Q: What does r²SCAN give for V5Ru4Ir (space group P4/mmm)?
A: The energy above hull is 82 meV/atom, the cohesive energy is 5.88 eV/atom, the states at Fermi level is 0.90 per eV per atom, the unenhanced Sommerfeld coefficient is 21.1 mJ/(mol K²), the density is 10.42 g/cm³ and the formation energy with spin-orbit coupling is -0.308 eV/atom.